First-principles data

Calculations on K3AgCu2O6 in No. 2 with r2SCAN+rVV10 yield a unit cell volume (12 atoms) of 170.9 Å³ and a volume per atom of 14.24 Å³. Calculations on LiNbOsGe in F-43m with GGA-PBEsol yield a unit cell volume (Z = 4) of 225.3 Å³ and a volume per atom of 14.08 Å³. With optB86b-vdW, we obtain for AuAg2Zn in No. 119 a unit cell volume of 132.1 Å³ and a number of formula units Z of 2. With r²SCAN, we obtain for LiMnPtGe in F-43m a unit cell volume of 226.9 Å³, a number of atoms in the cell of 16 and a volume per atom of 14.18 Å³. Calculations on alpha-Hg3S2Cl2 with PET-OMAD-S (machine-learned potential) yield a unit cell volume (Z = 4) of 716.4 Å³ and a volume per atom of 25.58 Å³. With LDA, we obtain for InS in R3m a unit cell volume (hexagonal axes, Z = 6) of 299.6 Å³. Calculations on cristobalite-type AlPO4 in I-4 with N12-SX yield a unit cell volume of 200.5 Å³ and a number of atoms in the cell of 12. With rev-vdW-DF2, we obtain for ZrSn3Se5Te3 in P3m1 a unit cell volume of 337.2 Å³, a number of atoms in the cell of 12 and a volume per atom of 28.10 Å³.